First-principles data

[rVV10] Nb2O5 (space group Pmmn): unit-cell volume (Z = 2) = 201.8 Å³, volume per atom = 14.42 Å³